Simulation summary

With PET-OMat-S (machine-learned potential), we obtain for HfTi2CN2 [Imm2] a unit cell volume of 127.4 Å³ and a number of atoms in the cell of 12.